Computed values

Q: What does DFT-PBEsol give for In2Ga3P4As (Cm)?
A: The volume of the unit cell (20 atoms) is 451.6 Å³.

Q: What does MACE-MPA-0 (machine-learned potential) give for Y3ScO6 (R3)?
A: The volume of the unit cell (hexagonal axes, Z = 3) is 423.4 Å³ and the volume per atom is 14.11 Å³.

Q: What does DFT-PBEsol give for Li2InMnSe4 (P2/m)?
A: The cell volume V (8 atoms) is 157.4 Å³.

Q: What does r2SCAN+rVV10 give for BeAlPSe (P3m1)?
A: The volume of the unit cell is 151.9 Å³, the number of atoms in the cell is 8 and the volume per atom is 18.99 Å³.

Task: estimate the PET-MAD-S 1.6 (machine-learned potential) result for K2TeBr4 (I4/mmm).
Answer: unit cell volume 505.3 Å³, number of atoms in the cell 14 and volume per atom 36.09 Å³

Task: estimate the DFT-HSE06 result for RbLi2Br2Cl (Imm2).
Answer: unit cell volume 316.5 Å³, number of formula units Z 2 and volume per atom 26.37 Å³

Q: What does DFT (LDA) give for In3Ga2AsSb4 (Cm)?
A: The volume of the unit cell is 600.2 Å³, the number of formula units Z is 2 and the volume per atom is 30.01 Å³.

Task: estimate the Stillinger-Weber (force field) result for Cd3HgSTe3 (P3m1).
Answer: unit cell volume 251.5 Å³ and number of atoms in the cell 8

Q: What does rVV10 give for Ac3H3I2ClBr3 (Cm)?
A: The cell volume is 712.0 Å³ and the number of atoms in the cell is 24.

Task: estimate the BLYP result for PtPdNi2 (C2/m).
Answer: unit cell volume (8 atoms) 113.4 Å³ and volume per atom 14.18 Å³

Task: estimate the AM05 result for Y2Sc3N5 (R-3m).
Answer: unit cell volume (hexagonal axes, Z = 3) 372.5 Å³ and volume per atom 12.42 Å³

Task: estimate the MACE-MPA-0 (machine-learned potential) result for CdCoSnSe4 (I-4) (remark: not the ground state).
Answer: volume of the conventional unit cell 386.2 Å³ and number of formula units Z 2

Q: What does DFT-r2SCAN give for Tc2AlSi (P4mm)?
A: The unit cell volume (4 atoms) is 54.08 Å³.

Task: estimate the r2SCAN+U result for NaCuNiF6 (P42/m).
Answer: unit cell volume 216.9 Å³ and number of formula units Z 2

Q: What does DFT-r2SCAN give for (H3O)Br (R3m)?
A: The unit cell volume (hexagonal axes, 15 atoms) is 206.4 Å³ and the volume per atom is 13.76 Å³.

Task: estimate the rigid-ion Morse (force field) result for Al4ZrTi2O12 (R-3).
Answer: conventional cell volume (hexagonal axes) 552.8 Å³, number of atoms in the cell 57 and volume per atom 9.697 Å³

Q: What does AM05 give for magnesium sulfide (P63mc)?
A: The unit cell volume is 279.8 Å³, the number of atoms in the cell is 12 and the volume per atom is 23.31 Å³.

Task: estimate the DFT-PBE result for CrB-type yttrium monosilicide (Cmcm).
Answer: cell volume (8 atoms) 173.6 Å³ and volume per atom 21.70 Å³

Task: estimate the DFT-r2SCAN result for RbSc2InS4 (P-6m2).
Answer: conventional cell volume (8 atoms) 187.4 Å³

Q: What does PET-OMAD-S+D3(BJ) (machine-learned potential) give for YInB2N4 (R3m)?
A: The unit cell volume (hexagonal axes) is 255.2 Å³ and the number of atoms in the cell is 24.

Q: What does DFT-r2SCAN give for KLaSi (Pnma)?
A: The unit cell volume (Z = 4) is 403.9 Å³ and the volume per atom is 33.66 Å³.

Task: estimate the SG4 result for PdPt5 (C2/m).
Answer: unit cell volume 178.4 Å³ and number of atoms in the cell 12

Task: estimate the DFT-r2SCAN result for BaZrSiO5 (C2/c).
Answer: conventional cell volume (Z = 4) 460.2 Å³ and volume per atom 14.38 Å³

Q: What does r2SCAN+rVV10 give for InGeCl3 (R3m)?
A: The volume of the unit cell (hexagonal axes) is 456.0 Å³, the number of formula units Z is 3 and the volume per atom is 30.40 Å³.